We ran r2SCAN meta-GGA on CdB4N4 (P-6m2) and found that its unit cell volume (27 atoms) is 314.6 Å³.
When SnSiO4 (P222_1) is calculated with MACE-MPA-0 (machine-learned potential), the unit cell volume is 224.0 Å³, the number of formula units Z is 2 and the volume per atom is 18.66 Å³.
We ran HSE06 hybrid DFT on Ba2Zn4Bi3P (C222) and found that its conventional cell volume is 531.4 Å³ and its number of atoms in the cell is 20.
When CsKMgTe2 (P-4m2) is calculated with PET-OMAD-S (machine-learned potential), the unit-cell volume is 203.3 Å³ and the number of atoms in the cell is 5.
When Sn3Mo15Se19 (P2_1/m) is calculated with r2SCAN meta-GGA, the unit cell volume (Z = 2) is 1678 Å³.
When Lu2GaScS6 (P-6m2) is calculated with DFT (PBEsol), the unit cell volume is 224.2 Å³ and the number of formula units Z is 1.
We ran rVV10 on ordered WS1.5Te0.5 (C2/m) and found that its cell volume V is 492.4 Å³, its number of atoms in the cell is 24 and its volume per atom is 20.52 Å³.
When CdZnSeS (P3m1) is calculated with r2SCAN+rVV10, the unit cell volume (4 atoms) is 94.84 Å³ and the volume per atom is 23.71 Å³.
When NiPt7Al4 (Pm) is calculated with PET-OMat-S (machine-learned potential), the cell volume V (Z = 1) is 174.3 Å³ and the volume per atom is 14.53 Å³.
When NaMgF3 (sodium magnesium fluoride) (Cmcm) is calculated with SevenNet-l3i5 (machine-learned potential), the unit cell volume is 228.9 Å³, the number of formula units Z is 4 and the volume per atom is 11.44 Å³.
We ran DFT (PBEsol) on SrPdBr6 (R-3) and found that its cell volume (hexagonal axes, 24 atoms) is 701.9 Å³.
When ZrW2TaSi4 (Pm) is calculated with DFT (PBEsol), the volume of the unit cell (8 atoms) is 120.4 Å³.
When TlBiI4 (Cmmm) is calculated with PET-OMAD-S (machine-learned potential), the unit cell volume (12 atoms) is 554.3 Å³.
We ran PET-OMat-S (machine-learned potential) on MgCdSe2 (P-4m2) and found that its unit-cell volume is 227.1 Å³ and its number of formula units Z is 2.
We ran r2SCAN meta-GGA on Li6AlSb3 (P2_1/m) and found that its unit cell volume (Z = 2) is 431.0 Å³ and its volume per atom is 21.55 Å³.
When K2NaCuF6 elpasolite is calculated with r2SCAN meta-GGA, the unit cell volume is 548.8 Å³, the number of atoms in the cell is 40 and the volume per atom is 13.72 Å³.
We ran r2SCAN+rVV10 on Cs3La2YTe6 (C2/m) and found that its conventional cell volume is 997.0 Å³ and its number of formula units Z is 2.
We ran vdW-DF-cx on cyanospinel potassium tetracyanocadmate and found that its conventional cell volume (88 atoms) is 2144 Å³ and its volume per atom is 24.36 Å³.
When Fe3Al (triiron aluminide) (R-3m) is calculated with r2SCAN meta-GGA, the volume of the conventional unit cell (hexagonal axes, 12 atoms) is 147.4 Å³ and the volume per atom is 12.28 Å³.
When CsPd2Si2 (I4/mmm) is calculated with r2SCAN+rVV10, the unit cell volume (10 atoms) is 246.6 Å³ and the volume per atom is 24.66 Å³.
We ran r2SCAN+rVV10 on Sr2Mg2SbAs3 (Imm2) and found that its unit cell volume is 413.0 Å³ and its number of formula units Z is 2.
We ran r2SCAN meta-GGA on Sr9Lu3ScGa2O18 (P-3c1) and found that its volume of the unit cell (Z = 2) is 937.9 Å³ and its volume per atom is 14.21 Å³.
When MgGa2N2 (R-3m) is calculated with DFT (PBE), the unit cell volume (hexagonal axes, 15 atoms) is 179.8 Å³ and the volume per atom is 11.99 Å³.
We ran r2SCAN meta-GGA on Ni4Zn3Ge (Im-3m) and found that its unit cell volume is 187.0 Å³, its number of atoms in the cell is 16 and its volume per atom is 11.69 Å³.
We ran DFT (PBE) on AlIn (P4/mmm) and found that its conventional cell volume is 44.24 Å³ and its number of formula units Z is 1.
When AlMo3N5 (P-1) is calculated with r2SCAN meta-GGA, the unit-cell volume (72 atoms) is 731.5 Å³.
We ran MACE-MPA-0 (machine-learned potential) on CoCu3In6 (P3m1) and found that its cell volume V (Z = 1) is 193.5 Å³.
We ran r2SCAN meta-GGA on Ba3WO6 (tribarium tungstate) (Fm-3m) and found that its volume of the conventional unit cell is 694.0 Å³, its number of formula units Z is 4 and its volume per atom is 17.35 Å³.
We ran DFT (PBEsol) on KYF4 (potassium yttrium tetrafluoride) (R-3m) and found that its unit cell volume (hexagonal axes) is 282.0 Å³ and its number of atoms in the cell is 18.
When ScPd6Al (Fm-3m) is calculated with r2SCAN meta-GGA, the unit-cell volume (32 atoms) is 482.6 Å³ and the volume per atom is 15.08 Å³.
When Na4CrV3O8 (C2/m) is calculated with r2SCAN+U, the unit-cell volume is 332.5 Å³ and the number of formula units Z is 2.
When SrAl (R-3m) is calculated with r2SCAN+rVV10, the volume of the conventional unit cell (hexagonal axes, Z = 6) is 441.2 Å³ and the volume per atom is 36.77 Å³.